Computed values

| Crystal | Space group | Case | Theory | Result |
|---|---|---|---|---|
| TaTiWMo5 | I4mm | - | HSE06 | density of states within about 0.2 eV of the Fermi level 0.446 states/eV per atom |
| SrTiSi2O7 | Cmcm | neutral Si vacancy defect, Si-rich conditions | r²SCAN | change of net moment 0.0 μB |
| Ni2TiO4 | Fd-3m | - | r2SCAN+U | Curie Weiss temperature 14 K |
| ZrTi2O | Cmmm | - | HSEsol | density of states within about 0.4 eV of the Fermi level 0.391 states/eV per atom |